compound, symmetry, method, result
SrAl2SnO6, R32, SevenNet-l3i5+D3(BJ) (machine-learned potential), "unit cell volume (hexagonal axes, 30 atoms) 314.9 Å³"
MnFe₂Sb, #225, r²SCAN, unit cell volume (Z = 4) 222.9 Å³
Al4NP2Sb, Ima2, PET-OMAD-S (machine-learned potential), unit cell volume 614.8 Å³; number of atoms in the cell 32; volume per atom 19.21 Å³
InCoLa₄Te, #63, r²SCAN, unit cell volume 887.0 Å³; number of formula units Z 4
Rb2CaZnF6, Fm-3m, BEEF-vdW, unit cell volume 679.1 Å³; number of atoms in the cell 40; volume per atom 16.98 Å³
defect stannite ZnIn2Se4, I-42m, r²SCAN, unit cell volume (14 atoms) 386.0 Å³
HfLi₂O₃, #15, r²SCAN, unit cell volume (Z = 4) 238.6 Å³; volume per atom 9.940 Å³
CdCu₂GeTe₄, #5, MACE-MPA-0 (machine-learned potential), unit cell volume 478.5 Å³; number of atoms in the cell 16
NiAl5, Amm2, MACE-MPA-0 (machine-learned potential), unit cell volume (12 atoms) 179.0 Å³
IrMg₂O₄, #74, r²SCAN, unit cell volume 308.6 Å³; number of formula units Z 4; volume per atom 11.02 Å³
Ga₄PtSm, #63, r²SCAN, unit cell volume 443.8 Å³; number of formula units Z 4
ScPdGa, Pnma, SevenNet-l3i5 (machine-learned potential), unit cell volume (Z = 4) 212.5 Å³; volume per atom 17.71 Å³
CuCoIrW, #216, GGA-PBEsol, unit cell volume (16 atoms) 208.6 Å³
HfGaAl2, Fmmm, MS-PBEl, unit cell volume (16 atoms) 274.2 Å³
Ge8SSe7, Cm, rev-vdW-DF2, unit cell volume 745.5 Å³; number of atoms in the cell 32
PdPbH₂F₈, #12, r2SCAN+rVV10, unit cell volume 300.2 Å³; number of atoms in the cell 24; volume per atom 12.51 Å³
Zr₂SSeTe₂, #6, rVV10, unit cell volume 168.5 Å³; number of formula units Z 1
AgAlTeSe, I212121, r²SCAN, unit cell volume 441.6 Å³; number of formula units Z 4
CTe₂, #62, DFT-LDA, unit cell volume 369.5 Å³; number of atoms in the cell 12; volume per atom 30.79 Å³
PtIr₃Cu₆, #187, DFT-LDA, unit cell volume (Z = 1) 125.3 Å³
K₂GeF₆, #164, PET-MAD-S 1.6+D3(BJ) (machine-learned potential), unit cell volume 122.8 Å³; number of formula units Z 1
BaSbP2, C2/m, MACE-MPA-0 (machine-learned potential), unit cell volume 451.8 Å³; number of atoms in the cell 16
Bi₂Ag₂CaSr, #164, r2SCAN+rVV10, unit cell volume 167.5 Å³; number of atoms in the cell 6; volume per atom 27.92 Å³
K3Cu3N2, R-3m, r2SCAN+rVV10, unit cell volume (hexagonal axes) 415.0 Å³; number of atoms in the cell 24
CsCNS, #57, DFT-LDA, unit cell volume 374.9 Å³; number of atoms in the cell 16
ScYCs₂Se₄, #164, GGA-PBEsol, unit cell volume (Z = 1) 237.4 Å³
Hg3ZrSe2F6, P-3m1, r²SCAN, unit cell volume (Z = 1) 233.2 Å³; volume per atom 19.43 Å³
Lu₇CsS₁₁, #64, PBE+D3, unit cell volume (Z = 8) 3739 Å³; volume per atom 24.60 Å³
C₁₄H₂₂I₂N₂O₄PtS₂, #2, r2SCAN+rVV10, unit cell volume 529.2 Å³; number of formula units Z 1; volume per atom 11.26 Å³
TiBi₂ZnO₆, #146, r2SCAN+D3(BJ)-ATM, "unit cell volume (hexagonal axes, Z = 3) 378.5 Å³; volume per atom 12.62 Å³"
La₂C₃N₆, #12, r2SCAN+rVV10, unit cell volume 325.8 Å³; number of atoms in the cell 22
LaGdSi2I2, P3m1, r2SCAN+rVV10, unit cell volume (6 atoms) 174.7 Å³